Simulation summary

[r2SCAN with spin–orbit coupling] Cu2GaAlTe4 (I-42m), holes (remark: The undoped crystal's own electrons and holes change the coefficient by 10 μV/K or more up to 10¹⁸ per cm³ at 600 K and up to 10¹⁹ at 900 K, and the second set's often at heavier doping and lower temperature too. Those values, of which some even have their sign reversed, hang on the gap, and on giving electrons and holes the same relaxation time. r2SCAN usually makes a gap too narrow. HSE06 gives these bands a gap of 0.88 eV): Seebeck coefficient S at room temperature and doping concentration 1e+18 cm⁻³ = 418 μV K⁻¹, Seebeck coefficient S at room temperature and doping concentration 1e+19 cm⁻³ = 240 μV K⁻¹, Seebeck coefficient S at room temperature and doping concentration 1e+20 cm⁻³ = 101 μV K⁻¹, Seebeck coefficient S at room temperature and doping concentration 1e+21 cm⁻³ = 36 μV K⁻¹
[HSE06 with spin–orbit coupling] ordered Ba₀.₅Sr₀.₅BiO₃ (P2₁, No. 4), mobile electrons: Seebeck coefficient S at room temperature and doping concentration 1e+18 cm⁻³ = -359 μV K⁻¹, Seebeck coefficient S at room temperature and doping concentration 1e+19 cm⁻³ = -174 μV K⁻¹, Seebeck coefficient S at room temperature and doping concentration 1e+20 cm⁻³ = -74 μV K⁻¹
[HSE06 with spin–orbit coupling] Sr₂TaN₃ (Cmc2₁, No. 36), p-type carriers: Seebeck coefficient S at room temperature and doping concentration 1e+18 cm⁻³ = 692 μV K⁻¹, Seebeck coefficient S at room temperature and doping concentration 1e+19 cm⁻³ = 494 μV K⁻¹, Seebeck coefficient S at room temperature and doping concentration 1e+20 cm⁻³ = 300 μV K⁻¹, Seebeck coefficient S at room temperature and doping concentration 1e+21 cm⁻³ = 137 μV K⁻¹
[HSE06 with spin–orbit coupling] SrAlGeF (P4/nmm, No. 129), p-type carriers: Seebeck coefficient S at room temperature and doping concentration 1e+18 cm⁻³ = 35 μV K⁻¹, Seebeck coefficient S at room temperature and doping concentration 1e+19 cm⁻³ = 41 μV K⁻¹, Seebeck coefficient S at room temperature and doping concentration 1e+20 cm⁻³ = 82 μV K⁻¹, Seebeck coefficient S at room temperature and doping concentration 1e+21 cm⁻³ = 33 μV K⁻¹
[r2SCAN with spin–orbit coupling] SrAlB₃O₇ (Cmme, No. 67), mobile electrons: Seebeck coefficient S at room temperature and doping concentration 1e+18 cm⁻³ = -464 μV K⁻¹, Seebeck coefficient S at room temperature and doping concentration 1e+19 cm⁻³ = -270 μV K⁻¹, Seebeck coefficient S at room temperature and doping concentration 1e+20 cm⁻³ = -106 μV K⁻¹, Seebeck coefficient S at room temperature and doping concentration 1e+21 cm⁻³ = -35 μV K⁻¹
[HSE06 with spin–orbit coupling] CdAlSbTe (R3m, No. 160), mobile electrons: Seebeck coefficient S at room temperature and doping concentration 1e+18 cm⁻³ = -209 μV K⁻¹, Seebeck coefficient S at room temperature and doping concentration 1e+19 cm⁻³ = -74 μV K⁻¹, Seebeck coefficient S at room temperature and doping concentration 1e+20 cm⁻³ = -86 μV K⁻¹
[r2SCAN with spin–orbit coupling] natisite-type Na₂TiGeO₅, p-type carriers: Seebeck coefficient S at room temperature and doping concentration 1e+18 cm⁻³ = 678 μV K⁻¹, Seebeck coefficient S at room temperature and doping concentration 1e+19 cm⁻³ = 480 μV K⁻¹, Seebeck coefficient S at room temperature and doping concentration 1e+20 cm⁻³ = 283 μV K⁻¹, Seebeck coefficient S at room temperature and doping concentration 1e+21 cm⁻³ = 94 μV K⁻¹
[r2SCAN with spin–orbit coupling] Au₃SbS₃ (R3c, No. 161), mobile electrons: Seebeck coefficient S at room temperature and doping concentration 1e+18 cm⁻³ = -538 μV K⁻¹, Seebeck coefficient S at room temperature and doping concentration 1e+19 cm⁻³ = -343 μV K⁻¹, Seebeck coefficient S at room temperature and doping concentration 1e+20 cm⁻³ = -161 μV K⁻¹, Seebeck coefficient S at room temperature and doping concentration 1e+21 cm⁻³ = -36 μV K⁻¹